Ba4AuBi2As2 (space group C2/m, monoclinic) | r2SCAN+rVV10 | visible light transmittance of a 10 nm film: 33 % | bandwidth of hyperbolic dispersion: 0.37 eV | mean ε2 over 800–2500 nm (interband only, no Drude term): 4.0
Sc2MgCoC (space group P4/mmm, tetragonal) | r2SCAN | principal EFG component V_zz at the C site: -1.96 ×10²¹ V/m² | asymmetry parameter of the electric field gradient at C: 0.00
Mo4SnPb3O16 (space group R3, rhombohedral) | r2SCAN | calculated band gap: 3.41 eV
BaAs2O6 (space group C2/c, monoclinic) | r2SCAN | DOS effective mass m_d* of the conduction band: 0.53 m_0 | electron effective density of states (Nc) at 300 K: 9.6e+18 cm⁻³ | energy separation to the next conduction band: 1.42 eV | valence-band hole effective mass: 2.8 m_0 | hole DOS mass m_dh: 5.0 m_0 | valence band effective density of states N_v at 300 K: 2.8e+20 cm⁻³
Ti2Zn2GaAl (space group P-6m2, hexagonal) | r2SCAN | CIELAB lightness L*: 71 | a*: 4 | CIE b*: 2 | chroma C*: 5
KLiTe (space group Pnma, orthorhombic) | PET-OMat-S (machine-learned potential) | lowest Γ-point phonon frequency excluding acoustic modes (imaginary reported as negative): 50.67 cm⁻¹
Cs2RbFe(CN)6 (space group P21/c, monoclinic) | HSE06 | calculated band gap: 3.12 eV
Hf2ZrTiO8 (space group Cmmm, orthorhombic) | PBEsol (remark: without LO-TO splitting) | ω_max(Γ): 792 cm⁻¹
La2NiZn (space group Amm2, orthorhombic) | OFR2 | average DOS within approximately ±0.2 eV of the Fermi level: 0.983 states/eV per atom | average v_F: 2.362 10⁵ m/s
A-type lanthanum oxide, platinum incorporated on the lanthanum sublattice | r2SCAN with HSE06 band edges (remark: further charges may be stable) | unpaired electron count at charge +3: 2 | unpaired electron count at charge +2: 1 | unpaired electron count at charge +1: 0.00 | unpaired electron count at charge -1: 0.00 | unpaired electron count at charge -3: 0.00
La2Pt3ZnGa4 (space group P-4m2, tetragonal) | r2SCAN | CIELAB lightness L*: 79 | a*: -1 | CIE b*: 5 | chroma C*: 5
Co2ZnC (space group R-3m, rhombohedral) | r2SCAN | Co 3d projected DOS at the Fermi level (states/eV per Co atom): 0.61 | Zn 3d projected DOS at the Fermi level (states/eV per Zn atom): 0.002 | C 2p projected DOS at the Fermi level (states/eV per C atom): 0.12
Cs4ZnSb2 (space group R-3m, rhombohedral) | r2SCAN+rVV10 | average QTAIM charge of Cs: 0.70 e | average QTAIM charge of Zn: -0.11 e | average QTAIM charge of Sb: -1.35 e
Ti2Co (space group Cmcm, orthorhombic) | r2SCAN | enthalpy of formation: -0.19 eV per atom
CuInSe2 (space group I-42m) | PBEsol | ε_s: 11.8 [experimental value: CuInSe2 (chalcopyrite, I-42d): static permittivity = 13.6 (300 K, capacitance)]
Sr2In5Al3 (space group P-4m2, tetragonal) | r2SCAN | C_abs/V of a small sphere in water (400–700 nm): 9.7 μm²/μm³ | C_abs/V of a small sphere in water (700–1350 nm): 4.1 μm²/μm³
PdBiAs2 (space group C2/m, monoclinic) | r2SCAN | C_abs/V of a small sphere in water (400–700 nm): 13 μm²/μm³ | C_abs/V of a small sphere in water (700–1350 nm): 6.0 μm²/μm³
Sn3S5Se (space group R3, rhombohedral) | HSE06 | calculated band gap: 2.11 eV
ScIrAl (space group Pnma, orthorhombic) | r2SCAN | shear modulus of elasticity: 43.2 GPa | Young modulus: 118 GPa | Poisson ratio (ν): 0.37 | theoretical density: 8.58 g/cm^3 | B: 145 GPa | universal elastic anisotropy index: 0.34
Y2Zr3Ni2 (space group C2/m, monoclinic) | r2SCAN | D(E_F): 1.09 per eV per atom
BaGe2P2 (space group P42mc, tetragonal), interstitial hydrogen atom | HSE06 | (+1/-1) level relative to the valence band maximum: 1.00 eV | (+1/-1) level's depth below the conduction band minimum: 0.26 eV
In3Ga5Sb8 (space group P3m1) | r2SCAN (remark: without LO-TO splitting) | ω_max(Γ): 214 cm⁻¹
GaGeV8S16 (space group P-4m2) | r2SCAN | shear modulus of elasticity: 48.0 GPa | Young modulus: 118 GPa | Poisson ratio (ν): 0.23 | theoretical density: 3.81 g/cm^3 | B: 71.7 GPa | universal elastic anisotropy index: 0.11
CaAu2O4 (space group I41/a, tetragonal), thulium incorporated on the calcium sublattice | r2SCAN with HSE06 band edges (remark: further charges may be stable) | number of unpaired electrons outside 4f shells in charge state +1: 0.00 | number of unpaired electrons outside 4f shells in charge state 0: 1